## MgCrIr2 (P4/mmm)
DFT-r2SCAN results
resistivity times mean free path along worst axis: 130 ×10⁻¹⁶ Ω m²

## filled Re3B-type V3PN
DFT-r2SCAN results
resistivity times mean free path along worst axis: 18.1 ×10⁻¹⁶ Ω m²

## GaMg2Sr2 (No. 15)
DFT-r2SCAN results
resistivity times mean free path along worst axis: 50.9 ×10⁻¹⁶ Ω m²

## Pu2F5 (No. 72)
r2SCAN+U results
resistivity times mean free path along worst axis: 97.6 ×10⁻¹⁶ Ω m²

## GaSc2 (No. 194)
DFT-r2SCAN results
resistivity times mean free path along worst axis: 22.9 ×10⁻¹⁶ Ω m²
spin polarisation of current: 49 %

## Ni14CuGa (Amm2)
DFT-r2SCAN results
resistivity times mean free path along worst axis: 10.1 ×10⁻¹⁶ Ω m²
spin polarisation of current: 52 %

## Ni3Y3Ge (No. 12)
DFT-r2SCAN results
resistivity times mean free path along worst axis: 40.1 ×10⁻¹⁶ Ω m²

## Ga7Cu4La3 (No. 12)
DFT-r2SCAN results
resistivity times mean free path along worst axis: 29.3 ×10⁻¹⁶ Ω m²

## Al3Sr2Ge (No. 166)
DFT-r2SCAN results
resistivity times mean free path along worst axis: 20.5 ×10⁻¹⁶ Ω m²

## BiZr2Sc (No. 63)
DFT-r2SCAN results
resistivity times mean free path along worst axis: 30.6 ×10⁻¹⁶ Ω m²

## NiTiGe2 (No. 129)
DFT-r2SCAN results
resistivity times mean free path along worst axis: 18.0 ×10⁻¹⁶ Ω m²
spin polarisation of current: 15 %

## RhBiS2 (No. 156)
r2SCAN+rVV10 results
resistivity times mean free path along worst axis: 248 ×10⁻¹⁶ Ω m²

## Ga2BaSi2 (No. 63)
DFT-r2SCAN results
resistivity times mean free path along worst axis: 75.2 ×10⁻¹⁶ Ω m²

## PtRh (No. 166)
DFT-r2SCAN results
resistivity times mean free path along worst axis: 5.36 ×10⁻¹⁶ Ω m²

## IrCu2O6 (No. 58)
DFT-r2SCAN results
resistivity times mean free path along worst axis: 42.8 ×10⁻¹⁶ Ω m²

## Pd5TeSe12 (No. 12)
r2SCAN+rVV10 results
resistivity times mean free path along worst axis: 135 ×10⁻¹⁶ Ω m²

## AuLa6Te5 (No. 12)
r2SCAN+rVV10 results
resistivity times mean free path along worst axis: 47.6 ×10⁻¹⁶ Ω m²

## Pt4CoCa2Ge3 (No. 115)
DFT-r2SCAN results
resistivity times mean free path along worst axis: 55.4 ×10⁻¹⁶ Ω m²

## Pd12Cu6Sb (R-3)
DFT-r2SCAN results
resistivity times mean free path along worst axis: 16.3 ×10⁻¹⁶ Ω m²

## InRuTi2 (No. 123)
DFT-r2SCAN results
resistivity times mean free path along worst axis: 15.0 ×10⁻¹⁶ Ω m²

## lutetium (No. 166)
DFT-r2SCAN results
resistivity times mean free path along worst axis: 49.9 ×10⁻¹⁶ Ω m²

## Sr2NiCuAl4 (Amm2)
DFT-r2SCAN results
resistivity times mean free path along worst axis: 20.9 ×10⁻¹⁶ Ω m²

## ScDySb (No. 129)
r2SCAN+rVV10 results
resistivity times mean free path along worst axis: 60.2 ×10⁻¹⁶ Ω m²
spin polarisation of current: 1 %

## Pt2MgCa2Ge3 (No. 8)
DFT-r2SCAN results
resistivity times mean free path along worst axis: 35.0 ×10⁻¹⁶ Ω m²